Task: estimate the DFT (r2SCAN) result for Ir3Ni3Nb2 (Pmmm).
Answer: mean Bader atomic volume of niobium 11.6 Å3, mean Bader atomic volume of nickel 11.2 Å3 and mean Bader atomic volume of iridium 17.2 Å3

Q: What does DFT (r2SCAN) give for Ti13S24 (P-1)?
A: The bulk elastic modulus is 46 GPa.

Task: estimate the r2SCAN+rVV10 shifted to the HSE06 gap result for C22H26CuF6N6O2Si (P-1).
Answer: n(0) 1.72, ion-clamped dielectric constant 2.95, refractive index at 589 nm 1.76, birefringence in the long-wavelength limit 0.351, Δn(589 nm) 0.400 and Abbe coefficient 23

Q: What does DFT (r2SCAN) give for Ir5CrMo2 (Amm2)?
A: The ΔH_f is -0.29 eV per atom.

Q: What does DFT (r2SCAN) give for PtCu2 (C2/m)?
A: The unit-cell parameter a is 8.116 Å, the lattice parameter b is 3.792 Å, the unit cell dimension c is 5.217 Å, the crystallographic density D_x is 13.87 g/cm³, the average nearest-neighbor distance is 2.572 Å and the conventional unit-cell parameter β is 106.0 degrees.

Task: estimate the r2SCAN+D3(BJ) result for a 2D sheet of RhPCl2 (P3m1) (number of layers: 1).
Answer: cleaving energy 0.29 J/m^2

Task: estimate the DFT (r2SCAN) result for AlCr3Hf2 (R-3m).
Answer: calculated band-gap energy 0.00 eV

Q: What does r2SCAN + spin-orbit coupling give for C10H9N3O4 (P-1)?
A: The r2SCAN gap with SOC is 2.39 eV.

Task: estimate the DFT (r2SCAN) result for 1T-Nb2CS2 (P-3m1).
Answer: plasma frequency along the a axis 4.7 eV and c-axis plasma frequency 0.86 eV

Q: What does M05-2X give for Li4BrCl3 (Amm2)?
A: The calculated minimum vertical band gap is 8.976 eV.

Q: What does r2SCAN+rVV10 shifted to the HSE06 gap give for Sn3As2S6 (P-3)?
A: The calculated absorption onset energy minus bandgap is 0.60 eV, the threshold energy for direct absorption of 10 per micrometer is 1.88 eV, the 589 nm absorption coefficient due to k-conserving transitions is 26 per μm and the maximum theoretical PV efficiency for a 0.5-micrometer-thick absorber (direct absorption only) is 15.3 %.

Q: What does DFT (r2SCAN) give for Pt3Y2Si2 (Pbam)?
A: The optical reflectivity R at 450 nm is 46 %, the optical reflectivity R at 550 nm is 48 %, the optical reflectivity R at 633 nm is 50 % and the optical reflectivity R at 650 nm is 49 %.